## barium zinc oxide (BaZnO$_2$) [P3$_1$21, No. 152]
PBEsol, with HSE06's band energies results
momentum relaxation time of holes: 4 fs
hole mobility along c, where the crystal is tetragonal, trigonal or hexagonal: 1 cm²/(V s)
hole mobility from full matrix elements, along the best axis: 2 cm²/(V s)
size of the Seebeck coefficient with 10¹⁸ holes per cm³, by that model: 670 μV/K
holes' density-of-states mass on HSE06's bands: 4.84 mₑ
electron mobility in the basal plane, where the crystal is tetragonal, trigonal or hexagonal: 61 cm²/(V s)

## BeTe [F-43m]
PBEsol, with HSE06's band energies results
momentum relaxation time of holes: 160 fs
hole mobility from full matrix elements, along the best axis: 780 cm²/(V s)
size of the Seebeck coefficient with 10¹⁸ holes per cm³, by that model: 370 μV/K
holes' density-of-states mass on HSE06's bands: 0.60 mₑ
weighted electron mobility, the mobility times the density-of-states mass to the power 3/2: 530 cm²/(V s)
weighted hole mobility, the mobility times the density-of-states mass to the power 3/2: 360 cm²/(V s)